monoclinic YLaO2Se in P21/m; r²SCAN; distance to the convex hull 16 meV per atom; cohesive energy 6.64 eV atom⁻¹; density 5.53 g cm⁻³
monoclinic NbRbCsI6 in C2; r2SCAN+rVV10; distance to the convex hull 111 meV per atom; cohesive energy 2.92 eV atom⁻¹; density 4.15 g cm⁻³; E_form (SOC) -1.013 eV atom⁻¹